DFT results

The (10-1) surface of BaSrSiS4 in P21/m (ending in Sr over S, from the bulk band edges) was studied in HSE06 hybrid DFT, where its surface EA equals 1.13 eV.
Within r2SCAN+rVV10, Tl2PbHfS4 in C2/c, No. 15 is found to have a ΔE_f of -1.06 eV/atom.
HfTa3Nb3C7 in R3m (at 5 GPa) was studied in SevenNet-0 (machine-learned potential), where its volume equals 11.3 Å³ per atom.
Within HSE06 hybrid DFT, the (10-1) facet of Ca2AlSbO6 in P2_1/c, No. 14 (top layer 2 O, then O, from the bulk band edges) is found to have a surface IP of 7.62 eV.
trivanadium heptaoxide in C2/c, No. 15 (gap: own, wavelength: 589, thickness: 200) was studied in r2SCAN+U, where its computed blueshift of the optical absorption onset from the electronic band gap equals 0.69 eV, its computed Kane energy at the minimum direct band gap equals 0.00 eV, its RI at 589 nm equals 2.63 and its birefringence Δn at 589 nm equals 0.141.
Within r2SCAN meta-GGA, HfB12 in Fm-3m is found to have a superconducting energy gap of 1.0 meV, a spread in the pairing gap Δ of 15 %, a London penetration depth λ_L of 41 nm, a SC coherence length (ξ) of 120 nm, a renormalized Sommerfeld coefficient γ_0(1 + λ_ep) of 5.6 mJ/(K² mol of formula units) and a spin-summed Fermi-level DOS of 0.09 per eV per atom.
Within r2SCAN meta-GGA, YMgGaS4 in Imma (at 600 K) is found to have an a-axis phonon thermal conductivity κ_ph of 3.0 W/mK, a lattice thermal conductivity along [010] of 3.1 W/mK and a lattice thermal conductivity along [001] of 2.6 W/mK.
An oxygen–aluminum divacancy (V_O–V_Al) in rhombohedral lanthanum aluminium oxide in R-3c, No. 167 was studied in r2SCAN meta-GGA (remark: the host may rearrange around v_Al–v_O(+3); the host may rearrange around v_Al–v_O(+2); a level of v_Al–v_O may be missing), where its (+3/+2) thermodynamic transition level above the valence band edge equals -0.11 eV.
Rb2RuCl2F4 in C2/m, No. 12 was studied in r2SCAN+rVV10, where its occupation n_4p per Rb atom equals 6.0, its Rb 4p-band center vs. VBM (occupied states) equals -9.66 eV, its occupation n_4d per Ru atom equals 5.8, its Ru 4d-band center vs. VBM (occupied states) equals -3.82 eV, its occupation n_3p per Cl atom equals 5.5 and its Cl 3p-band center vs. VBM (occupied states) equals -2.74 eV.
Within HSE06 hybrid DFT, the vacancy-N pair (V_Al–N_O) in α-aluminum(III) oxide (remark: N_O–v_Al can rearrange into a lower defect) is found to have a metastable (+4/+3) thermodynamic transition level above the valence band edge of 1.51 eV, a metastable (+4/+3) thermodynamic transition level below the conduction band edge of 6.60 eV, a metastable (-1/-2) thermodynamic transition level above the valence band edge of 3.15 eV, a metastable (-1/-2) thermodynamic transition level below the conduction band edge of 4.95 eV, a metastable (-2/-3) thermodynamic transition level above the valence band edge of 2.89 eV and a metastable (-2/-3) thermodynamic transition level below the conduction band edge of 5.22 eV.
SrMg2Si in P4/nmm, No. 129 was studied in r2SCAN meta-GGA, where its ratio of absorption cross-section to particle volume for a small sphere suspended in water at wavelengths of 400 to 700 nm equals 13 μm²/μm³ and its ratio of absorption cross-section to particle volume for a small sphere suspended in water at wavelengths of 700 to 1350 nm equals 6.8 μm²/μm³.
Within r2SCAN meta-GGA, Sc2GeP in R-3m, No. 166 is found to have a CIELAB lightness of 73, a color coordinate a* of 6, a b* coordinate in CIELAB colour space of 4 and a chroma C* of 7.